Calculated properties

Ba$_{2}$HfTiN$_{4}$ (P4mm, #99) by r²SCAN → field gradient Vzz (Hf) 6.86 ×10²¹ V/m², field gradient's asymmetry (Hf) 0.00, quadrupole coupling size (Hf) 559 MHz, highest NQR line (Hf) 120 MHz, field gradient Vzz (Ti) 0.05 ×10²¹ V/m², field gradient's asymmetry (Ti) 0.00
CsVPS$_{5}$ (P$\bar{1}$, #2) by r2SCAN+rVV10 → field gradient Vzz (Cs) -5.16 ×10²¹ V/m², field gradient's asymmetry (Cs) 0.97, quadrupole coupling size (Cs) 0.428 MHz, highest NQR line (Cs) 0.082 MHz, field gradient Vzz (V) -4.58 ×10²¹ V/m², field gradient's asymmetry (V) 0.11
Mn$_{3}$TiO$_{8}$ (P6$_{3}$mc, #186) by r2SCAN+U → field gradient Vzz (Mn) -1.74 ×10²¹ V/m², field gradient's asymmetry (Mn) 0.98, quadrupole coupling size (Mn) 13.9 MHz, highest NQR line (Mn) 3.68 MHz, field gradient Vzz (Ti) -1.76 ×10²¹ V/m², field gradient's asymmetry (Ti) 0.00
CaY$_{15}$O$_{24}$ (C2, #5) by r²SCAN → field gradient Vzz (Ca) -1.99 ×10²¹ V/m², field gradient's asymmetry (Ca) 0.73, quadrupole coupling size (Ca) 1.96 MHz, highest NQR line (Ca) 0.397 MHz
RhPdAl$_{2}$ (P4/mmm, #123) by r²SCAN → field gradient Vzz (Al) -0.24 ×10²¹ V/m², field gradient's asymmetry (Al) 0.00, quadrupole coupling size (Al) 0.860 MHz, highest NQR line (Al) 0.258 MHz
Ba$_{4}$InBi (C2/c, #15) by r²SCAN → field gradient Vzz (In) 16.7 ×10²¹ V/m², field gradient's asymmetry (In) 0.09, quadrupole coupling size (In) 311 MHz, highest NQR line (In) 51.9 MHz, field gradient Vzz (Bi) 15.9 ×10²¹ V/m², field gradient's asymmetry (Bi) 0.41
Fe$_{2}$Co$_{2}$Ni$_{5}$ (C2/m, #12) by r²SCAN → field gradient Vzz (Fe) -1.03 ×10²¹ V/m², field gradient's asymmetry (Fe) 0.74, field gradient Vzz (Co) -3.09 ×10²¹ V/m², field gradient's asymmetry (Co) 0.41, quadrupole coupling size (Co) 31.4 MHz, highest NQR line (Co) 6.61 MHz
HoPdAs (Pnma, #62) by r²SCAN → field gradient Vzz (As) 11.5 ×10²¹ V/m², field gradient's asymmetry (As) 0.31, quadrupole coupling size (As) 86.1 MHz, highest NQR line (As) 43.8 MHz
Mg$_{2}$Ag$_{3}$Ge (P6$_{3}$/mmc, #194) by r²SCAN → field gradient Vzz (Ge) -5.25 ×10²¹ V/m², field gradient's asymmetry (Ge) 0.00, quadrupole coupling size (Ge) 24.9 MHz, highest NQR line (Ge) 4.14 MHz
ScCu$_{5}$Ga$_{2}$ (P4/mmm, #123) by r²SCAN → field gradient Vzz (Sc) -1.11 ×10²¹ V/m², field gradient's asymmetry (Sc) 0.00, quadrupole coupling size (Sc) 5.88 MHz, highest NQR line (Sc) 1.26 MHz
Sc$_{3}$CuAl$_{3}$ (Imm2, #44) by r²SCAN → field gradient Vzz (Cu) 4.52 ×10²¹ V/m², field gradient's asymmetry (Cu) 0.01, quadrupole coupling size (Cu) 24.1 MHz, highest NQR line (Cu) 12.0 MHz
Sr$_{2}$MgCu$_{2}$Zn (Ibam, #72) by r²SCAN → field gradient Vzz (Sr) 1.90 ×10²¹ V/m², field gradient's asymmetry (Sr) 0.77, quadrupole coupling size (Sr) 14.0 MHz, highest NQR line (Sr) 2.21 MHz, field gradient Vzz (Mg) 0.64 ×10²¹ V/m², field gradient's asymmetry (Mg) 0.29
Sr$_{2}$MnSbO$_{6}$ (I4/m, #87) by r2SCAN+U → field gradient Vzz (Sr) -3.21 ×10²¹ V/m², field gradient's asymmetry (Sr) 0.00, quadrupole coupling size (Sr) 23.7 MHz, highest NQR line (Sr) 3.94 MHz, field gradient Vzz (Mn) -2.08 ×10²¹ V/m², field gradient's asymmetry (Mn) 0.00
Y$_{6}$ScPd$_{3}$ (Cmc2$_{1}$, #36) by r²SCAN → field gradient Vzz (Sc) -2.19 ×10²¹ V/m², field gradient's asymmetry (Sc) 0.05, quadrupole coupling size (Sc) 11.6 MHz, highest NQR line (Sc) 2.49 MHz
Y3Ni8Zn (R3m) by r²SCAN → field gradient Vzz (Zn) -1.13 ×10²¹ V/m², field gradient's asymmetry (Zn) 0.00, quadrupole coupling size (Zn) 3.34 MHz, highest NQR line (Zn) 1.00 MHz
tetragonal PbTiO$_{3}$ (P4mm, #99) by r²SCAN → field gradient Vzz (Pb) -8.74 ×10²¹ V/m², field gradient's asymmetry (Pb) 0.00, field gradient Vzz (Ti) 2.41 ×10²¹ V/m², field gradient's asymmetry (Ti) 0.00, quadrupole coupling size (Ti) 14.4 MHz, highest NQR line (Ti) 3.08 MHz